compound	symmetry	system	functional	result	experiment
HfFe6Ge6	P6/mmm	-	GGA-PBE	density 8.81 g/cm³; energy above competing phases -12 meV/atom; cohesive energy 4.72 eV/atom; states at Fermi level 0.57 per eV per atom	-
PbSiO3	I-4	-	r²SCAN	density 5.32 g/cm³; cohesive energy 5.47 eV/atom	PbSiO3 (phase not stated): density = 6.49 g/cm³ (given as specific gravity)
BaRh3B2	P6/mmm	-	r²SCAN	density 9.19 g/cm³; energy above competing phases 20 meV/atom; cohesive energy 5.61 eV/atom; states at Fermi level 0.29 per eV per atom	-
InGa3As4	Pm	-	GGA-PBEsol	density 5.341 g/cm³; mean distance to the nearest neighbour 2.480 Å	-
CsCl-type LiAl	-	-	r²SCAN	density 1.84 g/cm³; cohesive energy 2.67 eV/atom; states at Fermi level 0.225 per eV per atom	LiAl (δ, cubic, Fd-3m): density = 1.725 g/cm³
Rb2KAuO2	Pnnm	-	r²SCAN	density 5.07 g/cm³; energy above competing phases 27 meV/atom; cohesive energy 3.01 eV/atom	-
La2MnAs2Se	Pmmn	-	r²SCAN	density 5.79 g/cm³; cohesive energy 4.80 eV/atom	-
Ba2CeBiO6	R-3	spin polarization neglected	r²SCAN+U	density 7.05 g/cm³	-